DFT results

Compound  Space group  Functional  Nearest-neighbour bond length d(Th–S) [angstrom]  Nearest-neighbour bond length d(Th–As) [angstrom]  Nearest-neighbour bond length d(Th–Se) [angstrom]
AsS3Se2Th6  No. 12  r2SCAN  2.85  2.97  3.00